BaMoO4 in I41/amd / r²SCAN / calculated band gap: 4.36 eV [expt.: BaMoO4 (scheelite, I41/a): optical gap 4.3 eV (powder, solid-state synthesis at 900 C, crystallite size 154 nm, UV-Vis absorption)]
C15H15Br2NO4 in P-1 / HSE / calculated band gap: 4.03 eV
VOF2 in Imm2, orthorhombic, sheet, 3 layers thick / r2SCAN+D3(BJ) / calculated band gap: 1.21 eV
CaCd3F4Cl4 in Pm, monoclinic / HSE06+D3(BJ) / calculated band gap: 4.92 eV
Rb5NpS6 in C2/m, monoclinic / HSE / calculated band gap: 1.83 eV
SrSiH6 in R-3m, rhombohedral / HSE / calculated band gap: 2.93 eV
C4H12Cu3Mo2N2O10 in P-1, triclinic / r2SCAN+U+rVV10 / calculated band gap: 1.10 eV
HgCdTe2 in P213 / HSE (remark: without spin-orbit coupling) / calculated band gap: 0.19 eV